Calculated properties

Q: What does DFT-r2SCAN give for SSc2Zn in Cmcm?
A: The permittivity at 633 nm (ε1) is -6.7 and the permittivity at 633 nm (ε2) is 9.3.

Task: estimate the r2SCAN+D3(BJ) result for SrCaHf2N4 in P4mm (+1.6% biaxial strain in the (001) plane, other dimensions held).
Answer: lowest optical phonon at the zone centre (negative if imaginary) -77.54 cm⁻¹, mean electronic relative permittivity 6.007, long-wavelength refractive index (mean over directions) 2.451 and birefringence (extraordinary less ordinary index) 0.031

Q: What does r2SCAN+rVV10 give for TiN(100) (Fm-3m)/ZrSiO4(110) (I41/amd) (remark: this method failed a lab check: work of separation)?
A: The work of separation is 1.07 J/m².

Q: What does r2SCAN+rVV10 give for Fm-3m LaS(100) on P63/mmc Co(0001)?
A: The work of separation is 1.97 J/m², the shortest distance across is 2.51 Å and the contact potential is -3.06 eV.

Q: What does DFT-PBEsol give for the (100) surface of Ga2InP3 in C2/m (slab thickness = 17.9 Å)?
A: The surface electron affinity is 4.14 eV.

Task: estimate the DFT-r2SCAN result for ClFO7Pb2Se2Ti in P21.
Answer: electrons per atom (filled shells, F 2p) 5.6 and band centre from the valence band top (filled shells, F 2p) -3.53 eV

Q: What does DFT-r2SCAN give for the aluminum-scandium pair (AlHf–ScHf) in hafnium zirconate (HfZrO4) in Pc (ordered arrangement of the alloy atoms) (remark: the host may rearrange around Al_Hf–Sc_Hf(0))?
A: The metastable transition level above valence band (0/-1) is 0.81 eV.

Q: What does DFT-HSE06 give for MgCu2SiS4 in I-42m?
A: The mean electron mass is 0.27 m_e.